Computed values

r²SCAN gives LaRu2Ga2 in I4/mmm a CIE 1976 lightness of 82, a CIELAB a* (+ red, − green) of 0.00, a CIELAB yellow-blue coordinate b* of 2 and a chroma (C*ab) of 2.
r²SCAN gives Mg2ScY3 in P4/mmm a closest Y–Mg contact distance of 3.31 Å and a closest Y–Sc contact distance of 3.37 Å.
HSE predicts that the V_Hf-H_i associate in hafnon (hafnium silicate) has a total magnetization for charge state q = -1 of 0 Bohr magnetons and a total magnetization for charge state q = -3 of 0 Bohr magnetons.
r²SCAN gives InCuLa2S5 in Cmc21 a ΔE(VB1–VB2) of 0.20 eV.
r2SCAN+rVV10 predicts that Ca3IBr5 in Cmmm has a Vzz at the I nucleus of -16.0 ×10²¹ V/m², an EFG asymmetry (I) of 0.86, an unsigned quadrupole coupling constant (QCC) of I of 266 MHz and a highest-frequency I NQR line of 71.9 MHz.
r²SCAN gives Au6Ba2Si3 in P-62m a Ba 5d projected DOS at the Fermi level (states/eV per Ba atom) of 0.41, an Au 5d projected DOS at the Fermi level (states/eV per Au atom) of 0.10 and a Si 3p projected DOS at the Fermi level (states/eV per Si atom) of 0.62.
r²SCAN gives Zn3Mn2V5 in Pm an E_form of -0.09 eV atom⁻¹.
r2SCAN + spin-orbit coupling predicts that CaRbI3 in Cmcm has a band gap Eg including spin-orbit coupling (r2SCAN) of 3.74 eV.